Zr2ZnO (space group Cmcm) by DFT (PBEsol) → unit-cell volume 240.3 Å³, number of formula units Z 4
YMg3NiSi2 (space group P4/nmm) by DFT (PBE) → unit-cell volume (Z = 2) 262.6 Å³, volume per atom 18.76 Å³
Ga2NP (space group R3m) by DFT (PBE) → unit-cell volume (hexagonal axes, 12 atoms) 196.8 Å³
SnSi3 (space group Cm) by DFT (PBEsol) → unit-cell volume 186.5 Å³, number of formula units Z 2, volume per atom 23.32 Å³
alpha-cristobalite SiO2 (space group P4_12_12) by DFT (PBEsol) → unit-cell volume (Z = 4) 179.1 Å³, volume per atom 14.92 Å³
Ni3Bi (space group I4/mmm) by DFT (r2SCAN) → unit-cell volume 108.4 Å³, number of atoms in the cell 8, volume per atom 13.55 Å³
CdMnS2 (space group Cm) by DFT (PBEsol) → unit-cell volume (Z = 2) 178.7 Å³
BaPbZrPoO6 (space group C2/c) by hybrid DFT (HSE06) → unit-cell volume (40 atoms) 617.2 Å³
A15 Ti3Pt by TM → unit-cell volume 125.7 Å³, number of atoms in the cell 8
Ni (space group Fm-3m) by rev-vdW-DF2 → unit-cell volume 42.60 Å³, number of atoms in the cell 4
SrCaMnSeO6 (space group I-4) by hybrid DFT (HSE06) (remark: not the ground state) → unit-cell volume (20 atoms) 227.6 Å³, volume per atom 11.38 Å³
15R-SiC by vdW-DF-C09 → unit-cell volume (hexagonal axes) 316.7 Å³, number of formula units Z 15
CePdSb (space group P6_3/mmc) by HISS → unit-cell volume 148.6 Å³, number of atoms in the cell 6, volume per atom 24.76 Å³
CsRbPdSe2 (space group Imm2) by DFT (PBEsol) → unit-cell volume 300.1 Å³, number of atoms in the cell 10
MgPbCdSnTe4 (space group P2/m) by DFT (r2SCAN) → unit-cell volume 244.4 Å³, number of formula units Z 1, volume per atom 30.55 Å³
GaAl2As3 (space group Cmcm) by PET-OMat-S (machine-learned potential) → unit-cell volume (Z = 4) 545.9 Å³, volume per atom 22.74 Å³
Ca2CuAuN (space group P4/mmm) by DFT (PBEsol) → unit-cell volume 89.48 Å³, number of atoms in the cell 5
WMoSe3Te (space group P3m1) by PBE+D3(BJ) → unit-cell volume 124.3 Å³, number of formula units Z 1
DyHoCF2 (space group P3m1) by DFT (r2SCAN) → unit-cell volume 72.15 Å³, number of atoms in the cell 5
La2Ni3Ir (space group R-3m) by DFT (r2SCAN) → unit-cell volume (hexagonal axes, 18 atoms) 304.6 Å³
GaAlCO (space group P3m1) by RPBE → unit-cell volume (4 atoms) 50.76 Å³
Ba3Ti2SnO9 (space group Pmm2) by rigid-ion Morse (force field) (remark: doubtful) → unit-cell volume (15 atoms) 198.6 Å³
CdHgZn3S5 (space group R3m) by hybrid DFT (HSE06) → unit-cell volume (hexagonal axes) 665.2 Å³, number of formula units Z 3, volume per atom 22.17 Å³
ZrSiTe (space group P4/nmm) by PBE+D3(BJ) → unit-cell volume (Z = 2) 124.4 Å³
Cr2VWN4 (space group P3m1) by PET-OMat-S (machine-learned potential) → unit-cell volume 83.53 Å³, number of atoms in the cell 8
MgZnO2 (space group R-3m) by DFT (r2SCAN) → unit-cell volume (hexagonal axes) 228.2 Å³, number of atoms in the cell 24
Er6MnSi2S14 (space group P3) by DFT (PBE) → unit-cell volume 470.1 Å³, number of atoms in the cell 23
Mg5Ni (space group P4/mmm) by DFT (PBEsol) → unit-cell volume (6 atoms) 115.8 Å³
Pr2CuFeO6 (space group P2_1/c) by r2SCAN+U+rVV10 → unit-cell volume 232.2 Å³, number of formula units Z 2, volume per atom 11.61 Å³
LiH (space group P6_3/mmc) by DFT (PBEsol) → unit-cell volume (4 atoms) 36.67 Å³
Sr(BrO3)2·H2O (space group C2/c) by DFT (r2SCAN) → unit-cell volume (Z = 4) 632.6 Å³, volume per atom 13.18 Å³
Zr3Ag3Cd2 (space group Pmm2) by PET-OMat-S (machine-learned potential) → unit-cell volume (8 atoms) 165.3 Å³